First-principles data

Formula; Space group; Theory; Result
Ta2Se(001) (P4/nmm)/Ru(0001) (P6_3/mmc) interface; -; r2SCAN+rVV10; "separation work 1.58 J m⁻²; closest atomic contact across the interface 2.44 Å; contact potential difference V_CPD -1.39 eV"
Sn7Sb; I-42m, no. 121; r²SCAN; lowest q = 0 optical phonon frequency ν_opt (minus sign if imaginary) 14.73 cm^-1
Hf5Ga3 contact on InGaP2(001); -; r²SCAN; interface energy -0.52 J m⁻²
CsYScI6; C2, no. 5; HSE06; max abs(m) in Sc atomic spheres 0.59 μB
Y16AgZn7S32; P-43m, no. 215; r2SCANh; heat of formation -1.9 eV per atom
MgV2S3; R-3c, no. 167; PBEsol+DMFT at 600 K; percentage of magnetic-ion-derived states at the poorer edge of the DMFT gap E_g, reported as 0 if E_g is zero or set by a wide band 86 %
K11In6Bi9; P-1, no. 2; r2SCAN+rVV10; "E_hull 0.0 meV per atom; E_coh 2.36 eV per atom; D_calc 5.31 g cm⁻³; DFT+SOC formation energy -0.474 eV per atom"
Sb; Cmce, no. 64; r2SCAN+rVV10; "imaginary part of the interband dielectric function at 0.5 eV 4.8; imaginary part of the interband dielectric function at 0.75 eV 7.7; imaginary part of the interband dielectric function at 1 eV 13; imaginary part of the interband dielectric function at 1.25 eV 19; imaginary part of the interband dielectric function at 1.5 eV 22; imaginary part of the interband dielectric function at 2 eV 37"